Crystal, Space group, Method, Result
orthorhombic SrSc2O2, Cmmm, r2SCAN, conventional cell volume 1830 Å³; number of atoms in the cell 90
triclinic C16H12F3NO2, P-1, r²SCAN+rVV10, conventional cell volume (Z = 2) 671.8 Å³
orthorhombic BiCuO4, Cmmm, PBEsol, conventional cell volume (12 atoms) 140.4 Å³
cubic AsTe, Fm-3m, PBEsol, conventional cell volume 200.2 Å³; number of formula units Z 4; volume per atom 25.02 Å³
orthorhombic AgIn4, Ccce, PBE, conventional cell volume 523.6 Å³; number of atoms in the cell 20
luzonite-type In3GaAs4, P-43m, PBE+D3, conventional cell volume (8 atoms) 219.6 Å³
cubic SrAcZn2, Fm-3m, r2SCAN, conventional cell volume 470.9 Å³; number of formula units Z 4
rhombohedral Mg2Ga2O3, R-3m, r2SCAN, "conventional cell volume (hexagonal axes, 21 atoms) 267.3 Å³"
monoclinic Mg3ZnSe4, Cm, PBE, conventional cell volume 417.3 Å³; number of formula units Z 2
WCu2Al, P4mm, LDA, conventional cell volume (Z = 1) 51.00 Å³; volume per atom 12.75 Å³
orthorhombic Sr2In2S5, Ima2, SevenNet-0 (machine-learned potential), conventional cell volume (Z = 4) 962.9 Å³
PtWS4, P2/m, rev-vdW-DF2, conventional cell volume (Z = 1) 113.4 Å³
hexagonal NbW3S8, P-6m2, PBE+D3(BJ), conventional cell volume 211.9 Å³; number of atoms in the cell 12
orthorhombic Bi2TeO6, Cmce, r²SCANh, conventional cell volume (Z = 4) 478.4 Å³; volume per atom 13.29 Å³
tetragonal LaVNiP2, I-4m2, r2SCAN, conventional cell volume 174.0 Å³; number of formula units Z 2
Mg2BC2, I4/mmm, HSE06, conventional cell volume 114.9 Å³; number of formula units Z 2; volume per atom 11.49 Å³
tetragonal Rb2MnI5Br, I4mm, r2SCAN, conventional cell volume (Z = 2) 704.6 Å³; volume per atom 39.14 Å³
hexagonal ZrAl2, P6/mmm, r2SCAN, conventional cell volume 53.86 Å³; number of atoms in the cell 3; volume per atom 17.95 Å³
tetragonal TiRh2Zn, P4/mmm, r²SCAN+rVV10, conventional cell volume 55.57 Å³; number of formula units Z 1; volume per atom 13.89 Å³
monoclinic Cu2GeSTeSe, P21, PBEsol, conventional cell volume (Z = 2) 258.7 Å³
monoclinic Rb2CmO3, C2/m, r2SCAN, conventional cell volume (24 atoms) 453.4 Å³
monoclinic Zn2GeSiN4, P21, HSE06, conventional cell volume 173.0 Å³; number of formula units Z 2; volume per atom 10.81 Å³
orthorhombic RuNbO4, Cmmm, PET-OMat-S (machine-learned potential), conventional cell volume 138.6 Å³; number of formula units Z 2
Sc2GeO5, C2/c, r²SCAN+rVV10, conventional cell volume 789.8 Å³; number of atoms in the cell 64
monoclinic CsSm5Te8, C2/m, r²SCAN+rVV10, conventional cell volume 1083 Å³; number of atoms in the cell 28
tetragonal Na2VI4, I41/amd, r²SCAN+U+rVV10, conventional cell volume 1898 Å³; number of atoms in the cell 56
hexagonal SrPt2Cd3, P6/mmm, PBEsol, conventional cell volume 128.4 Å³; number of formula units Z 1; volume per atom 21.40 Å³
monoclinic GaInAl2N4, P2/m, LDA, conventional cell volume (8 atoms) 76.42 Å³
SnSi3O8, Cmmm, PET-OMat-S (machine-learned potential), conventional cell volume 218.5 Å³; number of formula units Z 2
L12 Pd3Cu, -, PBEsol, conventional cell volume 55.27 Å³; number of atoms in the cell 4
fluorite-type MgF2, Fm-3m, revTPSS, conventional cell volume 120.5 Å³; number of formula units Z 4
orthorhombic GeS2, Fdd2, PET-OMAD-S (machine-learned potential), conventional cell volume (72 atoms) 1977 Å³